Calculated properties

Q: What does r2SCAN give for Cs3(B12H12)I [R-3m]?
A: The rms displacement along one axis at 298 K (Cs) is 0.214 Å, the rms displacement along one axis at 298 K (B) is 0.157 Å, the rms displacement along one axis at 298 K (H) is 0.218 Å and the rms displacement along one axis at 298 K (I) is 0.156 Å.